Computed values

According to Boltzmann equation in PET-OMat, on a structure that the potential relaxed and DFT didn't, tetragonal Ca1 Fe1 N1 [P4_2/mmc, tetragonal] (temperature: 300) (remark: without scattering by electrons or spins; metallic, and in good metals electrons carry most of the heat; the lattice part leaves out scattering by electrons, so may be too high) has a mean lattice thermal conductivity at 300 K by the Boltzmann equation in a learned potential of 11.07 W/(m K), a lattice thermal conductivity in its best direction at 300 K by the Boltzmann equation in a learned potential of 13.75 W/(m K), a lattice thermal conductivity in its worst direction at 300 K by the Boltzmann equation in a learned potential of 5.70 W/(m K), a ratio of the best direction's lattice thermal conductivity to the worst's at 300 K by the Boltzmann equation in a learned potential of 2.41, a mean lattice thermal conductivity with one isotope of each element at 300 K by the Boltzmann equation in a learned potential of 11.24 W/(m K) and a lattice thermal conductivity along a at 300 K by the Boltzmann equation in a learned potential of 13.75 W/(m K).

According to Boltzmann equation in PET-OMat, on a structure that the potential relaxed and DFT didn't, orthorhombic Cr1 F6 Mg1 V1 [Pmn2_1, orthorhombic] (temperature: 300) has a mean lattice thermal conductivity at 300 K by the Boltzmann equation in a learned potential of 5.24 W/(m K), a lattice thermal conductivity in its best direction at 300 K by the Boltzmann equation in a learned potential of 9.26 W/(m K), a lattice thermal conductivity in its worst direction at 300 K by the Boltzmann equation in a learned potential of 2.48 W/(m K), a ratio of the best direction's lattice thermal conductivity to the worst's at 300 K by the Boltzmann equation in a learned potential of 3.73, a mean lattice thermal conductivity with one isotope of each element at 300 K by the Boltzmann equation in a learned potential of 5.25 W/(m K) and a mean width of the phonons, as a share of their frequency, at 300 K by the Boltzmann equation in a learned potential of 2.53 %.

At the Boltzmann equation in PET-MAD, on a structure that the potential relaxed and DFT didn't level, tetragonal F3 O1 V1 [I4_1/a, tetragonal] (temperature: 300) shows a mean lattice thermal conductivity at 300 K by the Boltzmann equation in a learned potential of 0.86 W/(m K), a lattice thermal conductivity in its best direction at 300 K by the Boltzmann equation in a learned potential of 1.02 W/(m K), a lattice thermal conductivity in its worst direction at 300 K by the Boltzmann equation in a learned potential of 0.54 W/(m K), a ratio of the best direction's lattice thermal conductivity to the worst's at 300 K by the Boltzmann equation in a learned potential of 1.90, a mean lattice thermal conductivity with one isotope of each element at 300 K by the Boltzmann equation in a learned potential of 0.86 W/(m K) and a mean width of the phonons, as a share of their frequency, at 300 K by the Boltzmann equation in a learned potential of 5.10 %.